DFT results

When Tl3SrCd2F9 (space group P-3m1) is calculated with r2SCAN, the field gradient Vzz (Sr) is -8.44 ×10²¹ V/m², the field gradient's asymmetry (Sr) is 0.00, the quadrupole coupling size (Sr) is 62.3 MHz, the highest NQR line (Sr) is 10.4 MHz, the field gradient Vzz (Cd) is 2.58 ×10²¹ V/m² and the field gradient's asymmetry (Cd) is 0.00.

We ran r2SCAN+rVV10 on PdPS4 (space group P-1) and found that its field gradient Vzz (P) is -1.47 ×10²¹ V/m² and its field gradient's asymmetry (P) is 0.36.

We ran r2SCAN+rVV10 on C10H12Br2CuN4O2 (space group P-1) and found that its field gradient Vzz (Cu) is -7.68 ×10²¹ V/m², its field gradient's asymmetry (Cu) is 0.01, its quadrupole coupling size (Cu) is 40.9 MHz, its highest NQR line (Cu) is 20.4 MHz, its field gradient Vzz (O) is 16.8 ×10²¹ V/m² and its field gradient's asymmetry (O) is 0.57.

We ran r2SCAN on Tl3MnO6 (space group R-3) and found that its field gradient Vzz (Tl) is -14.9 ×10²¹ V/m² and its field gradient's asymmetry (Tl) is 0.85.

We ran r2SCAN on K3InF6 (space group Pn-3) and found that its field gradient Vzz (In) is -0.58 ×10²¹ V/m², its field gradient's asymmetry (In) is 0.00, its quadrupole coupling size (In) is 10.8 MHz, its highest NQR line (In) is 1.80 MHz, its field gradient Vzz (F) is 6.46 ×10²¹ V/m² and its field gradient's asymmetry (F) is 0.15.

When Ti2Mo2C3 (space group C2/m) is calculated with r2SCAN, the field gradient Vzz (Ti) is 2.27 ×10²¹ V/m², the field gradient's asymmetry (Ti) is 0.10, the quadrupole coupling size (Ti) is 13.5 MHz, the highest NQR line (Ti) is 2.90 MHz, the field gradient Vzz (Mo) is -7.45 ×10²¹ V/m² and the field gradient's asymmetry (Mo) is 0.10.

We ran r2SCAN on Cu6CoGeS8 (space group F-43m) and found that its field gradient Vzz (Cu) is -0.83 ×10²¹ V/m², its field gradient's asymmetry (Cu) is 0.45, its quadrupole coupling size (Cu) is 4.40 MHz, its highest NQR line (Cu) is 2.27 MHz, its field gradient Vzz (Co) is 0.00 ×10²¹ V/m² and its field gradient Vzz (Ge) is 0.00 ×10²¹ V/m².

When ZrRhPtIn (space group I-4m2) is calculated with r2SCAN, the field gradient Vzz (In) is 3.10 ×10²¹ V/m², the field gradient's asymmetry (In) is 0.00, the quadrupole coupling size (In) is 58.0 MHz and the highest NQR line (In) is 9.66 MHz.

When Zr5Sb3Se (space group P63/mcm) is calculated with r2SCAN, the field gradient Vzz (Sb) is 12.5 ×10²¹ V/m², the field gradient's asymmetry (Sb) is 0.19, the quadrupole coupling size (Sb) is 164 MHz, the highest NQR line (Sb) is 48.8 MHz, the field gradient Vzz (Se) is -7.99 ×10²¹ V/m² and the field gradient's asymmetry (Se) is 0.00.

When C12H9BrCl2N2O4 (space group P-1) is calculated with r2SCAN+rVV10, the field gradient Vzz (Br) is 82.1 ×10²¹ V/m², the field gradient's asymmetry (Br) is 0.15, the quadrupole coupling size (Br) is 613 MHz and the highest NQR line (Br) is 308 MHz.

When Fr3CoO3 (space group P2_1/m) is calculated with r2SCAN+U+rVV10, the field gradient Vzz (Co) is 11.0 ×10²¹ V/m², the field gradient's asymmetry (Co) is 0.43, the quadrupole coupling size (Co) is 112 MHz and the highest NQR line (Co) is 23.5 MHz.

When RbNa2LaBr6 (space group R3) is calculated with r2SCAN+rVV10, the field gradient Vzz (Rb) is 2.41 ×10²¹ V/m², the field gradient's asymmetry (Rb) is 0.00, the quadrupole coupling size (Rb) is 7.78 MHz, the highest NQR line (Rb) is 3.89 MHz, the field gradient Vzz (La) is 0.76 ×10²¹ V/m² and the field gradient's asymmetry (La) is 0.00.